DFT results

Within r2SCAN, Pt₂Al (No. 62) is found to have an incompressibility of 224 GPa.

Sr2CaPt2 (Immm) was studied in r2SCAN, where its plasma frequency ωp equals 3.30 eV, its root mean square (RMS) electron velocity on the Fermi surface equals 5.75 ×10⁵ m/s, its figure of merit ρ0λ equals 26.9 ×10⁻¹⁶ Ω m², its min. plasma freq. equals 2.74 eV, its ωp,max equals 4.09 eV and its product of resistivity and electron mean free path along the most favourable axis equals 17.7 ×10⁻¹⁶ Ω m².

Ag₂CdTiS₂Te₂ (No. 42) was studied in PET-OMat-S (machine-learned potential), where its lowest zone-center optical phonon frequency (negative if imaginary) equals 36.87 cm⁻¹.

Within r2SCAN, Ho₅ErN₆ (No. 12) (remark: 4f levels left out) is found to have a calculated Eg of 0.42 eV.

Within r2SCAN, Sr₂Pd₄GeAs₃ (No. 115) is found to have a D(EF) of 0.55 per eV per atom.

Within r²SCAN+SOC, free holes in Ta₂NbO₇F (No. 65) is found to have a thermoelectric power (TEP) at 300 K with doping of 1e+18 per cubic centimetre of 682 uV/K, a thermoelectric power (TEP) at 300 K with doping of 1e+19 per cubic centimetre of 484 uV/K, a thermoelectric power (TEP) at 300 K with doping of 1e+20 per cubic centimetre of 291 uV/K and a thermoelectric power (TEP) at 300 K with doping of 1e+21 per cubic centimetre of 112 uV/K.

The (001) surface of SrRh2O4 (Pmmn) (ending in half a plane of Rh over Sr, from the bulk band edges) was studied in r2SCAN, where its surface electron affinity equals 2.47 eV.

Cs₂KNiF₆ (No. 225) was studied in TPSS, where its magnetization M equals 0.10 μ_B/atom.

Within r2SCAN, Nb₃Pd₂Cu (No. 123) is found to have a reflectivity at 450 nm of 49 %, a reflectivity at 550 nm of 60 %, a reflectivity at 633 nm of 68 % and a reflectivity at 650 nm of 69 %.

Within r2SCAN, WMn (Pm-3m) is found to have a rigidity modulus of 60 GPa and a Young's modulus of 163 GPa.

The silicon self-interstitial (Siᵢ) in thortveitite-type Sc₂Si₂O₇ (at the defect's most favorable μ limit) was studied in r²SCAN with HSE06 band edges (remark: further charges may be stable), where its formation energy at the VBM for charge state +4 equals -9.51 eV, its formation energy at the VBM for charge state +3 equals -5.95 eV, its formation energy at the VBM for charge state +2 equals -3.12 eV, its formation energy at the VBM for charge state +1 equals 1.00 eV and its formation energy at the VBM for charge state 0 equals 5.42 eV.

Substitutional silicon on the gallium site (Si_Ga) in CuGaTeS (No. 9) was studied in r²SCAN with HSE06 band edges, where its charge-state transition level (+/0) referenced to the VBM equals 1.44 eV, its charge-state transition level (+/0) under the CBM equals 0.19 eV, its charge-state transition level (0/-) referenced to the VBM equals 1.45 eV and its charge-state transition level (0/-) under the CBM equals 0.17 eV.